First-principles data

[r2SCAN+U] NiTi3V2(PO4)6 (space group R3): Ni-projected mean phonon frequency = 230 cm^-1, Ti-projected mean phonon frequency = 336 cm^-1, V-projected mean phonon frequency = 227 cm^-1, P-projected mean phonon frequency = 644 cm^-1, O-projected mean phonon frequency = 513 cm^-1
[r²SCAN] zinc iodate (Zn(IO3)2) (space group P21): Zn-projected mean phonon frequency = 164 cm^-1, I-projected mean phonon frequency = 197 cm^-1, O-projected mean phonon frequency = 407 cm^-1
[r²SCAN] scheelite-type potassium perruthenate: average phonon frequency ⟨ω⟩ = 324 cm^-1, T_D derived from the average phonon frequency = 622 K, width of the widest forbidden frequency range between phonon bands = 468 cm^-1, ZPVE = 60.3 meV/atom, specific heat at constant volume at 298 K = 0.576 kJ/(kg K)
[r2SCAN+U] Fe4CoZnO8 (space group F-43m): Zn-projected mean phonon frequency = 184 cm^-1, Co-projected mean phonon frequency = 210 cm^-1, Fe-projected mean phonon frequency = 249 cm^-1, O-projected mean phonon frequency = 444 cm^-1
[r2SCAN+rVV10] Ca2BaP2 (space group P-3m1): Ba-projected mean phonon frequency = 79 cm^-1, Ca-projected mean phonon frequency = 180 cm^-1, P-projected mean phonon frequency = 206 cm^-1
[r²SCAN] TiMgTeO6 (space group P-31c): Mg-projected mean phonon frequency = 246 cm^-1, Ti-projected mean phonon frequency = 308 cm^-1, Te-projected mean phonon frequency = 248 cm^-1, O-projected mean phonon frequency = 476 cm^-1
[r2SCAN+rVV10] Bi2Ba4O (space group I4mm): Ba-projected mean phonon frequency = 77 cm^-1, Bi-projected mean phonon frequency = 63 cm^-1, O-projected mean phonon frequency = 246 cm^-1
[r²SCAN] In6PtSi2O9 (space group Fm-3m): Pt-projected mean phonon frequency = 148 cm^-1, In-projected mean phonon frequency = 138 cm^-1, Si-projected mean phonon frequency = 570 cm^-1, O-projected mean phonon frequency = 441 cm^-1